[r2SCAN] rhombohedral hafnium tungsten nitride Hf3WN6 [R3, No. 146]: total magnetic moment = 0.00 μB/formula unit
[r2SCAN] orthorhombic V4MnFe2 intermetallic [Cmmm, No. 65]: total magnetic moment = 1.48 μB/formula unit
[r2SCAN] hexagonal NiRh3Ir3 intermetallic [P63/m, No. 176]: total magnetization per formula unit = 2.1 μ_B
[r2SCAN] hexagonal Nb2ScC2P [P63/mmc, No. 194]: total magnetization per formula unit = 0.00 μ_B
[PBE] hexagonal ruthenium lead germanide Ru6PbGe [P-6m2, No. 187] (remark: another spin order may be lower): magnetic moment = 3.06 μB/formula unit
[r2SCAN] Fe2Ga3Al5 [P21]: total spin moment per formula unit = 0.08 μB
[r2SCAN] trigonal lithium strontium vanadium fluoride LiSrVF6 [P-31c, No. 163]: magnetic moment = 2.00 μB/formula unit
[r2SCAN] orthorhombic Ta3SiN [Cmcm, No. 63]: net magnetic moment = 0.00 μB/formula unit
[PBEsol] trigonal zirconium mononitride (ZrN) [P-3m1, No. 164]: magnetic moment = 0.00 μB/formula unit
[r²SCAN+rVV10] Cu3FeS4 [I-42m]: magnetic moment = 3.03 μB per formula unit
[r2SCAN] tetragonal lithium nickel ruthenium silicide Li2NiRu3Si2 [P-4m2, No. 115]: total magnetization per formula unit = 0.00 μ_B
[r2SCAN] hexagonal hafnium tungsten carbide HfWC2 [P63/mmc, No. 194]: total magnetic moment per formula unit = 0.00 μB